Task: estimate the a fit to the RPA's screening (on r2SCAN's bands) result for Rb2MgZn2Si2H10 (space group C2/c).
Answer: inverse range of the screening 1.14 Å⁻¹

Q: What does a fit to the RPA's screening (on r2SCAN's bands) give for ordered Ge0.25Si0.75C (space group Pmn2_1)?
A: The inverse range of the screening is 1.42 Å⁻¹.